Computed values

compound, symmetry, theory, remark, result
rhombohedral Co3IrSc2, "R-3m, rhombohedral", SevenNet-l3i5 (machine-learned potential), -, "cell volume V (hexagonal axes, 18 atoms) 261.3 Å³; volume per atom 14.52 Å³"
triclinic C20H11Br2NO2, "P-1, triclinic", r²SCAN+rVV10, -, cell volume (Z = 2) 795.6 Å³
tetragonal In2Pd, "I4/mcm, tetragonal", PET-OMat-S (machine-learned potential), -, unit cell volume 255.6 Å³; number of atoms in the cell 12; volume per atom 21.30 Å³
tetragonal InNb5, "P4/mmm, tetragonal", r²SCAN+SOC, -, cell volume 111.6 Å³; number of atoms in the cell 6
orthorhombic Ba2MnO6Si, "Pmc21, orthorhombic", r²SCAN+U, -, volume of the conventional unit cell (Z = 2) 305.4 Å³; volume per atom 15.27 Å³
hexagonal BCrW, "P-62m, hexagonal", DFT (PBE), -, unit cell volume (9 atoms) 97.38 Å³
tetragonal GeSiV, "I4mm, tetragonal", DFT (PBE), -, unit cell volume 83.41 Å³; number of formula units Z 2
β-mercury sulfide, -, r2SCAN meta-GGA, -, volume of the unit cell 209.4 Å³; number of atoms in the cell 8
tetragonal GeRb2Te4Zn, "I-42m, tetragonal", HSE06 hybrid DFT, -, unit cell volume (Z = 2) 564.5 Å³; volume per atom 35.28 Å³
cubic C3Hf4N, "Pm-3m, cubic", r2SCAN meta-GGA, -, unit cell volume (8 atoms) 97.49 Å³
rhombohedral CGaZr2, "R3m, rhombohedral", rMS-RPBEl, -, "conventional cell volume (hexagonal axes, 12 atoms) 204.9 Å³"
tetragonal La4OSn2, "I4/mmm, tetragonal", r²SCAN+rVV10, -, conventional cell volume 414.7 Å³; number of formula units Z 2
orthorhombic Cu3LaNi2, "Cmmm, orthorhombic", PET-OMat-S (machine-learned potential), -, volume of the unit cell (Z = 2) 180.5 Å³
monoclinic chromium(III) sulfate, "P21/c, monoclinic", r²SCAN+U, -, unit cell volume 801.7 Å³; number of atoms in the cell 68
CaAu2Si2, I4/mmm, HSE06 hybrid DFT, -, conventional cell volume (Z = 2) 188.9 Å³
cubic Cr6IrRh, "Pm-3, cubic", DFT (PBEsol), -, conventional cell volume 96.25 Å³; number of atoms in the cell 8
orthorhombic chromium diantimonide, "Pnn2, orthorhombic", CHGNet 0.3.0 (machine-learned potential), -, conventional cell volume (6 atoms) 136.4 Å³
orthorhombic AlCu, "Pmmn, orthorhombic", EAM (force field), doubtful: it relaxed to a cell whose proportions differ from the given one's by over 8%, cell volume (Z = 2) 58.09 Å³
orthorhombic CGe2, "Imma, orthorhombic", DFT-LDA, -, conventional cell volume (Z = 4) 175.5 Å³
rhombohedral Ir3La2Si, "R-3m, rhombohedral", DFT (PBE), -, "cell volume V (hexagonal axes, 18 atoms) 340.6 Å³; volume per atom 18.92 Å³"
orthorhombic FrMnTe3Y, "Cmcm, orthorhombic", r²SCAN+rVV10, -, volume of the conventional unit cell 886.8 Å³; number of formula units Z 4
rhombohedral AgAsSe2, "R-3m, rhombohedral", r2SCAN meta-GGA, -, cell volume V (hexagonal axes) 257.2 Å³; number of atoms in the cell 12; volume per atom 21.43 Å³
kieserite-type MgSeO4·H2O, C2/c, r2SCAN meta-GGA, -, conventional cell volume 386.6 Å³; number of atoms in the cell 36
Ga6P4SbAs, Cm, GFN1-xTB (tight binding), -, volume of the conventional unit cell 567.1 Å³; number of atoms in the cell 24